{"compound": "β-zinc diphosphide", "space_group": "P2_1/c", "method": "DFT (r2SCAN)", "unit cell volume [Å³]": 469.7, "number of formula units Z": 8}
{"compound": "Ni2CoFe6Mn6", "space_group": "Cm", "method": "DFT (r2SCAN)", "remark": "doubtful: the cell isn't fully relaxed", "unit cell volume (Z = 2) [Å³]": 378.9}
{"compound": "CsRbIn2I4", "space_group": "C2", "method": "PET-OMat-S (machine-learned potential)", "unit cell volume [Å³]": 829.5, "number of atoms in the cell": 16, "volume per atom [Å³]": 51.85}
{"compound": "InLa2CaN", "space_group": "P4/mmm", "method": "DFT (r2SCAN)", "unit cell volume [Å³]": 130.7, "number of formula units Z": 1}
{"compound": "AlRb2B3O7", "space_group": "P2_1/c", "method": "DFT (r2SCAN)", "unit cell volume (52 atoms) [Å³]": 703.0}
{"compound": "In2Al2As3Sb", "space_group": "Pm", "method": "DFT-PBEsol", "unit cell volume [Å³]": 214.0, "number of atoms in the cell": 8}
{"compound": "Rh2RuCaB2", "space_group": "Cmmm", "method": "DFT (r2SCAN)", "unit cell volume (Z = 2) [Å³]": 156.5}
{"compound": "Cd4S3Te", "space_group": "Pm", "method": "vdW-DF3-opt2", "unit cell volume [Å³]": 221.6, "number of atoms in the cell": 8}
{"compound": "Cu2LaAsP", "space_group": "Cmcm", "method": "MACE-MPA-0 (machine-learned potential)", "unit cell volume [Å³]": 357.4, "number of atoms in the cell": 20}
{"compound": "Ga4TeSeS2", "space_group": "Cm", "method": "PBEsol+D3(BJ)", "unit cell volume [Å³]": 375.4, "number of formula units Z": 2}
{"compound": "TlPd2Mg", "space_group": "Fm-3m", "method": "r2SCAN+rVV10", "unit cell volume (Z = 4) [Å³]": 271.0, "volume per atom [Å³]": 16.94}
{"compound": "GaIrTh", "space_group": "P-62m", "method": "DFT (r2SCAN)", "unit cell volume [Å³]": 185.0, "number of atoms in the cell": 9}